Computed values

Q: What does r2SCAN with HSE06 band edges give for Mg_Y in Y5ScN6 [C2/m] (Wyckoff site 4g, x = 0, y = 0.34, z = 0, growth conditions minimizing the defect's E_form)?
A: The formation energy with Fermi level at valence band top (charge 0) is 1.76 eV and the formation energy with Fermi level at valence band top (charge -1) is 1.76 eV.